DFT results

formula; space group; functional; result
lithium actinium lead selenide (LiAcPb2Se4); I4/mmm; r2SCAN+SOC; volume of the conventional unit cell (16 atoms) 463.9 Å³
cobalt selenide (Co2Se3); Pbcn; r2SCAN+rVV10; "volume of the conventional unit cell 316.8 Å³; number of atoms in the cell 20"
ZnGeAs2; C2; PBEsol; volume of the conventional unit cell (Z = 2) 178.9 Å³
Ca-Mg-Rh compound CaMg2Rh; Pnma; r2SCAN; "volume of the conventional unit cell (16 atoms) 348.8 Å³; volume per atom 21.80 Å³"